1. Ba$_2$InAsTe$_2$ [Pnma]: r2SCAN+rVV10 volume of the unit cell (Z = 4) 854.4 Å³, volume per atom 35.60 Å³